Calculations on Mg2Pt9Ru (space group P4/mmm) with rev-vdW-DF2 yield a unit cell volume of 182.0 Å³, a number of atoms in the cell of 12 and a volume per atom of 15.17 Å³.
With DFT (r2SCAN), we obtain for LiTlIrF6 (space group C2/c) a volume of the conventional unit cell (36 atoms) of 586.4 Å³.
Calculations on Rh4LiGaGe2 (space group No. 123) with PET-OMat-S (machine-learned potential) yield a unit-cell volume of 109.0 Å³, a number of atoms in the cell of 8 and a volume per atom of 13.62 Å³.
With DFT (PBEsol), we obtain for zinc-blende ZnS (space group No. 216) a unit cell volume of 153.2 Å³ and a number of formula units Z of 4.
With DFT (PBEsol), we obtain for K2CaI2Br2 (space group Cm) a cell volume V (14 atoms) of 509.1 Å³ and a volume per atom of 36.37 Å³.
Calculations on ordered GaP0.5Sb0.5 (space group No. 160) with PET-OMat-S (machine-learned potential) yield a volume of the conventional unit cell (hexagonal axes) of 304.2 Å³, a number of atoms in the cell of 12 and a volume per atom of 25.35 Å³.
Calculations on Os2P2NCl (space group No. 7) with PET-OMAD-S (machine-learned potential) yield a volume of the unit cell of 164.9 Å³, a number of atoms in the cell of 12 and a volume per atom of 13.74 Å³.
With CAM-B3LYP, we obtain for Ba6SnGeO2 (space group No. 225) a unit cell volume of 1306 Å³, a number of atoms in the cell of 40 and a volume per atom of 32.64 Å³.
Calculations on SrCaAl4O8 (space group Pm) with hybrid DFT (HSE06) yield a cell volume (14 atoms) of 149.8 Å³.
With PET-OMat-S (machine-learned potential), we obtain for ScFePd (space group No. 74) a unit cell volume of 191.7 Å³, a number of atoms in the cell of 12 and a volume per atom of 15.98 Å³.
With DFT (r2SCAN), we obtain for Ga2AsSb (space group Pmm2) a unit-cell volume of 308.5 Å³ and a number of atoms in the cell of 12.
Calculations on CsAgAlF6 (space group C2) with hybrid DFT (HSE06) yield a unit cell volume (Z = 2) of 339.1 Å³.